Computed values

Crystal	Symmetry	Case	Method	Remark	Result	experimental value
Ti2VO4	Fdd2	-	r2SCAN+U and HSE06	-	elastic constant C44 79.9 GPa; elastic constant C55 96.4 GPa; elastic constant C66 98.9 GPa	-
Ni8Zn36Ga5	#215	-	r2SCAN meta-GGA	-	ΔH_f -0.16 eV atom⁻¹	-
CaAlSiN3	#9	-	HSE06+D3	-	calculated smallest direct gap 4.79 eV	CaAlSiN3 (orthorhombic, Cmc21): band gap = 4.91 eV
V2Pd3Pt4	C2/m	-	r2SCAN meta-GGA	-	d ln μ/d ln V of the magnetic moment μ 4.06; bulk modulus of elasticity 219 GPa	-
Ca2CuZn2P3	P63/mmc	Ca vacancy, in the growth that favours it most	r2SCAN with HSE06 band edges	further charges may be stable	defect formation energy E^f for a mid-gap Fermi level 0.20 eV	-
NbCu3Zn2	#123	-	r2SCAN meta-GGA	-	bare plasma frequency ω_pl 6.57 eV; root-mean-square Fermi velocity 7.29 ×10⁵ m/s; ρ_0 × λ 8.88 ×10⁻¹⁶ Ω m²; minimum plasma energy ħω_p 4.77 eV; maximum Drude plasma frequency 7.31 eV; resistivity × MFP along the best axis 7.11 ×10⁻¹⁶ Ω m²	-
MoPt12Ga3	P4/mmm	-	r2SCAN with spin–orbit coupling	-	MAE density 0.27 MJ/m³; magnetocrystalline energy 0.41 meV per magnetic atom	-
CsRb2Ca2Br7	#139	-	r2SCAN+rVV10	-	electron occupation of the 5p subshell per cesium atom 6.0; occupied Cs 5p band centre relative to the VBM -6.66 eV; electron occupation of the 4p subshell per rubidium atom 6.0; occupied Rb 4p band centre relative to the VBM -9.26 eV; electron occupation of the 4p subshell per bromine atom 5.8; occupied Br 4p band centre relative to the VBM -1.06 eV	-
TiS5	#63	-	r2SCAN with spin–orbit coupling	The undoped crystal's own electrons and holes change the coefficient by 10 μV/K or more up to 10¹⁹ per cm³ at 300 K, up to 10¹⁹ at 600 K and up to 10²⁰ at 900 K, and the second set's often at heavier doping and lower temperature too. Those values, of which some even have their sign reversed, hang on the gap, and on giving electrons and holes the same relaxation time. r2SCAN usually makes a gap too narrow. HSE06 gives these bands a gap of 0.06 eV	a-axis Seebeck coefficient α_a (undoped, T = 300 K) -25 μV/K; a-axis Seebeck coefficient α_a (undoped, T = 600 K) -40 μV/K; a-axis Seebeck coefficient α_a (undoped, T = 900 K) -39 μV/K; undoped b-axis Seebeck coefficient at room temperature 4 μV/K; undoped b-axis Seebeck coefficient at 600 K -39 μV/K; undoped b-axis Seebeck coefficient at 900 K -176 μV/K	-
CsGaS2-mC16	#15	-	G0W0 with the Bethe-Salpeter equation (from r2SCAN)	-	calculated G0W0+BSE optical gap 4.40 eV; G0W0-BSE energy of the first direct exciton 4.46 eV; calculated exciton binding energy included in the optical gap 0.81 eV	-
RuPSe	#14	T/K = 300	r2SCAN meta-GGA	-	force from third-order IFCs as % of that from second-order IFCs at classical thermal displacements 11; four-phonon percentage of the total scattering rate of heat-carrying phonons 2; percentage of lattice thermal conductivity from wave-like tunnelling 0.00	-
K2BeO2	#14	-	r2SCAN meta-GGA	-	K_0 40 GPa	-